AcAmN2 [R-3m] by r2SCAN -> DOS at the Fermi level 0.54 per eV per atom
Ti2MoCu [P4/mmm] by r2SCAN -> DOS at the Fermi level 0.91 per eV per atom
Hf2CoPdCu2Al2 [P-4m2] by r2SCAN -> DOS at the Fermi level 0.33 per eV per atom
ScZr3In4 [P4/mmm] by r2SCAN -> DOS at the Fermi level 0.56 per eV per atom
La3MgBi5 [P6_3/mcm] by r²SCAN+rVV10 -> DOS at the Fermi level 0.57 per eV per atom
YPd2F8 [C2/m] by r2SCAN -> DOS at the Fermi level 0.11 per eV per atom
TaNbNi [Ima2] by r2SCAN -> DOS at the Fermi level 1.02 per eV per atom
Zr6IrSe2 [P-62m] by r2SCAN -> DOS at the Fermi level 0.51 per eV per atom
Ti5Si2C3 [R-3m] by r2SCAN -> DOS at the Fermi level 0.28 per eV per atom
MgAg2Ga2 [C2/m] by r2SCAN -> DOS at the Fermi level 0.31 per eV per atom
VPd15Sn4 [P4/mmm] by r2SCAN -> DOS at the Fermi level 0.21 per eV per atom
V10Fe [C2/m] by r2SCAN -> DOS at the Fermi level 1.12 per eV per atom